Simulation summary

PBE+D3(BJ) predicts that a sheet of ZrTe2 (P-3m1) (1 layer) has a cleavage energy of 0.6 J/m2.

r2SCAN meta-GGA predicts that BaXeF8 (P1) has an energy of formation of -1.8 eV/atom.

r2SCAN+rVV10 gives ZnSrBr4 (I-42m) a density of 4.23 g/cm³, an energy above competing phases of 34 meV/atom and a cohesive energy of 3.28 eV/atom.

GGA-PBE gives In4Rh2Tm3 (P-6) a density of 9.74 g/cm³, an energy above competing phases of -34 meV/atom and a states at Fermi level of 0.61 per eV per atom.

HSE06 hybrid DFT predicts that ZnZrF6 (Fm-3m) has a computed least direct gap of 8.86 eV, a density of 3.41 g/cm³ and an energy above competing phases of -33 meV/atom.

r2SCAN meta-GGA gives BaSrSi4 (P-3m1) (no spin) an energy of formation of -0.4 eV/atom.

As measured, Li (Im-3m) has a Poisson's ratio of 0.359 (bcc). GGA-PBE predicts that Li (Im-3m) has a Poisson's ratio (Hill average) of 0.359.

GGA-PBE gives AlCsGe2Te6 (P1) an energy of formation of -0.4 eV/atom.